Calculated properties

r2SCAN, with faces that a learned potential relaxed and DFT didn't gives Pd$_6$S (P-3m1, no. 164) a formation energy of a 5 nm particle, from slabs that a learned potential relaxed and DFT didn't of 0.113 eV per atom.